Calculations on the titanium rhenium silicide TiReSi (space group No. 189) with DFT-r2SCAN yield a quadrupole coupling size (Re) of 609 MHz and a highest NQR line (Re) of 181 MHz.

Calculations on GeV4Se4S4 (space group No. 216) with DFT-r2SCAN yield a quadrupole coupling size (S) of 5.16 MHz and a highest NQR line (S) of 2.58 MHz.

Calculations on the La-Zr-Ni compound LaZrNi2 (space group No. 123) with DFT-r2SCAN yield a quadrupole coupling size (Zr) of 36.5 MHz, a highest NQR line (Zr) of 10.9 MHz, a field gradient Vzz (Ni) of -3.73 ×10²¹ V/m², a field gradient's asymmetry (Ni) of 0.00, a quadrupole coupling size (Ni) of 14.6 MHz and a highest NQR line (Ni) of 7.30 MHz.

Calculations on the barium gold aluminum germanide BaAuAlGe2 (space group No. 107) with DFT-r2SCAN yield a quadrupole coupling size (Al) of 4.84 MHz, a highest NQR line (Al) of 1.45 MHz, a field gradient Vzz (Ge) of -9.13 ×10²¹ V/m², a field gradient's asymmetry (Ge) of 0.64, a quadrupole coupling size (Ge) of 43.3 MHz and a highest NQR line (Ge) of 6.97 MHz.

With r²SCAN+U, we obtain for K2Sr2PuO6 (space group C2/m) a quadrupole coupling size (Sr) of 65.0 MHz and a highest NQR line (Sr) of 10.8 MHz.

With DFT-r2SCAN, we obtain for the calcium gold nitride Ca2AuN (space group No. 166) a quadrupole coupling size (N) of 0.779 MHz and a highest NQR line (N) of 0.584 MHz.

Calculations on Li6AsS5I (space group No. 9) with DFT-r2SCAN yield a quadrupole coupling size (I) of 38.1 MHz and a highest NQR line (I) of 10.4 MHz.

With r²SCAN+rVV10, we obtain for C2H7B7ClIP2 (space group P21/c) a quadrupole coupling size (Cl) of 47.9 MHz and a highest NQR line (Cl) of 24.0 MHz.

Calculations on the Ba-Rh-Ag-Ga compound Ba2RhAgGa (space group No. 129) with DFT-r2SCAN yield a quadrupole coupling size (Ga) of 6.93 MHz and a highest NQR line (Ga) of 3.47 MHz.

With r²SCAN+U, we obtain for the actinium nickel rhenium oxide AcNiReO6 (space group No. 149) a quadrupole coupling size (O) of 1.30 MHz and a highest NQR line (O) of 0.386 MHz.

Calculations on the Nb-Co-Al compound NbCo9Al2 (space group No. 123) with DFT-r2SCAN yield a quadrupole coupling size (Al) of 1.22 MHz and a highest NQR line (Al) of 0.366 MHz.

Calculations on C14H16N2NiO6 (space group No. 14) with r²SCAN+rVV10 yield a quadrupole coupling size (Ni) of 24.0 MHz and a highest NQR line (Ni) of 13.5 MHz.

Calculations on the tantalum manganese germanide Ta4MnGe (space group No. 124) with DFT-r2SCAN yield a quadrupole coupling size (Mn) of 12.1 MHz, a highest NQR line (Mn) of 3.63 MHz, a field gradient Vzz (Ge) of 11.3 ×10²¹ V/m², a field gradient's asymmetry (Ge) of 0.00, a quadrupole coupling size (Ge) of 53.6 MHz and a highest NQR line (Ge) of 8.93 MHz.

Calculations on LiBi(CO3)2 (space group R-3) with DFT-r2SCAN yield a quadrupole coupling size (O) of 7.11 MHz and a highest NQR line (O) of 1.91 MHz.

With r²SCAN+U, we obtain for the copper nickel fluoride Cu2NiF8 (space group No. 14) a quadrupole coupling size (Ni) of 9.70 MHz and a highest NQR line (Ni) of 4.89 MHz.

Calculations on the potassium beryllium titanium sulfide KBeTiS3 (space group No. 63) with DFT-r2SCAN yield a quadrupole coupling size (Be) of 0.260 MHz, a highest NQR line (Be) of 0.138 MHz, a field gradient Vzz (Ti) of 4.88 ×10²¹ V/m², a field gradient's asymmetry (Ti) of 0.45, a quadrupole coupling size (Ti) of 29.1 MHz and a highest NQR line (Ti) of 6.11 MHz.

With DFT-r2SCAN, we obtain for D019 titanium trialuminide a quadrupole coupling size (Al) of 3.78 MHz and a highest NQR line (Al) of 1.11 MHz.

Calculations on the Ta-Ni-Ir compound Ta2Ni2Ir (space group No. 127) with DFT-r2SCAN yield a quadrupole coupling size (Ni) of 30.3 MHz and a highest NQR line (Ni) of 15.2 MHz.

Calculations on KBa2PaS5 (space group Immm) with r²SCAN+rVV10 yield a quadrupole coupling size (Ba) of 40.3 MHz, a highest NQR line (Ba) of 20.8 MHz, a field gradient Vzz (Pa) of -14.8 ×10²¹ V/m² and a field gradient's asymmetry (Pa) of 0.40.

Calculations on Sc2ZrNi2 (space group P4/mbm) with DFT-r2SCAN yield a quadrupole coupling size (Zr) of 18.9 MHz, a highest NQR line (Zr) of 5.68 MHz, a field gradient Vzz (Ni) of 7.16 ×10²¹ V/m², a field gradient's asymmetry (Ni) of 0.38, a quadrupole coupling size (Ni) of 28.0 MHz and a highest NQR line (Ni) of 14.4 MHz.

Calculations on the Ti-Zn-Al compound Ti9ZnAl2 (space group No. 123) with DFT-r2SCAN yield a quadrupole coupling size (Al) of 0.788 MHz and a highest NQR line (Al) of 0.236 MHz.

Calculations on the potassium niobium iodide K2NbI8 (space group No. 12) with r²SCAN+rVV10 yield a quadrupole coupling size (Nb) of 24.4 MHz and a highest NQR line (Nb) of 3.82 MHz.

With DFT-r2SCAN, we obtain for the palladium boride Pd3B (space group No. 182) a quadrupole coupling size (B) of 0.061 MHz and a highest NQR line (B) of 0.030 MHz.

With r²SCAN+rVV10, we obtain for KH2SeI (space group Pmma) a quadrupole coupling size (I) of 31.6 MHz and a highest NQR line (I) of 8.88 MHz.

Calculations on the Mn-Ni-Al compound MnNi4Al (space group No. 12) with DFT-r2SCAN yield a quadrupole coupling size (Al) of 1.15 MHz and a highest NQR line (Al) of 0.345 MHz.

Calculations on the rubidium barium neptunium oxide RbBaNpO4 (space group No. 107) with r²SCAN+U yield a quadrupole coupling size (Ba) of 44.5 MHz and a highest NQR line (Ba) of 22.3 MHz.

With r²SCAN+rVV10, we obtain for the rubidium chromium uranium sulfide Rb2Cr2US6 (space group No. 12) a quadrupole coupling size (Cr) of 2.59 MHz and a highest NQR line (Cr) of 1.37 MHz.

With DFT-r2SCAN, we obtain for potassium hexafluorobismuthate (KBiF6) (space group No. 132) a quadrupole coupling size (Bi) of 46.8 MHz and a highest NQR line (Bi) of 7.80 MHz.

Calculations on the calcium titanium iridium oxide CaTiIrO6 (space group No. 163) with DFT-r2SCAN yield a quadrupole coupling size (Ti) of 7.65 MHz, a highest NQR line (Ti) of 1.64 MHz, a field gradient Vzz (O) of 6.61 ×10²¹ V/m², a quadrupole coupling size (O) of 4.09 MHz and a highest NQR line (O) of 1.22 MHz.

With r²SCAN+rVV10, we obtain for the silver tantalum vanadium sulfide Ag6TaVS8 (space group No. 115) a quadrupole coupling size (V) of 0.158 MHz and a highest NQR line (V) of 0.034 MHz.

Calculations on tavorite lithium iron hydroxyphosphate with r²SCAN+U yield a quadrupole coupling size (H) of 0.245 MHz, a highest NQR line (H) of 0.188 MHz, a field gradient Vzz (P) of -0.88 ×10²¹ V/m² and a field gradient's asymmetry (P) of 0.49.

Calculations on C5H9LuN2O8 (space group No. 20) with r²SCAN+rVV10 yield a quadrupole coupling size (Lu) of 738 MHz and a highest NQR line (Lu) of 144 MHz.